Computed values

Sr9Sm6Al6Tc4O35 in Immm by r2SCAN → conventional cell volume 1457 Å³, number of atoms in the cell 120, volume per atom 12.14 Å³
In2PAs in P3m1 by SCAN → conventional cell volume 107.2 Å³, number of formula units Z 1, volume per atom 26.81 Å³
PbTaO4 in P2/c, No. 13 by r2SCAN+rVV10 → conventional cell volume 322.1 Å³, number of atoms in the cell 24, volume per atom 13.42 Å³
Ag2PtF6 in R-3, No. 148 by LDA (remark: doubtful: it relaxed to a cell whose proportions differ from the given one's by over 8%) → conventional cell volume (hexagonal axes, Z = 3) 343.3 Å³
Rb3Y3PtO8 in R-3m, No. 166 by r2SCAN → conventional cell volume (hexagonal axes, Z = 3) 776.2 Å³
ordered Ga0.75Al0.25N in Cm, No. 8 by r2SCANh → conventional cell volume (16 atoms) 176.8 Å³
RuTcI6 in R3 by r2SCAN+rVV10 → conventional cell volume (hexagonal axes) 798.7 Å³, number of atoms in the cell 24, volume per atom 33.28 Å³
InGaAl5P7 in R3m by GFN1-xTB (tight binding) → conventional cell volume (hexagonal axes, Z = 3) 933.4 Å³